According to r2SCAN+rVV10 shifted to the HSE06 gap, FrAuBr2Cl [I4/mmm, No. 139] has an energy at which direct absorption first reaches 10 per micrometre of 0.93 eV and an ideal PCE at 0.5 μm absorber thickness (direct transitions only) of 27.2 %.